At the the study of adsorption in HSE06 (starting from r2SCAN's structures) level, the (100) face of titanium zinc antimonide Ti$_{5}$ZnSb$_{2}$ (space group I4/mcm, tetragonal) shows an energy of adsorption of CO from the Heyd–Scuseria–Ernzerhof (HSE06) functional of -3.743 eV. At the the study of adsorption in HSE06 (starting from r2SCAN's structures) level, Mo$_{5}$GeB$_{2}$(112) surface (space group I4/mcm, tetragonal) shows an energy of adsorption of CO from the Heyd–Scuseria–Ernzerhof (HSE06) functional of -2.62 eV.